DFT results

rhombohedral ordered MgBr0.5Cl1.5 (space group R-3m), Mg-site Al, Wyckoff position 9e at (0.5, 0, 0) / r²SCAN+rVV10 with HSE06 band edges / full width at half maximum of the emission band at 300 K for hole capture at charge 0: 0.65 eV
monoclinic barium tin oxide (Ba2Sn3O8) (space group C2/m), O interstitial / r²SCAN with HSE06 band edges / spectral width of the emission at T = 300 K (e⁻ capture, initial q = +1): 0.69 eV
orthorhombic scandium(III) sulfide (Sc2S3) (space group Fddd), Sc-site Mn, at (x, y, z) = (0.12, 0.12, 0.04), Wyckoff 16g / r²SCAN with HSE06 band edges / full width at half maximum of the emission band at 300 K for hole capture at charge -1: 0.40 eV
cubic barium fluoride, F interstitial / r²SCAN with HSE06 band edges (remark: further charges may be stable) / spectral width of the emission at T = 300 K (e⁻ capture, initial q = 0): 0.64 eV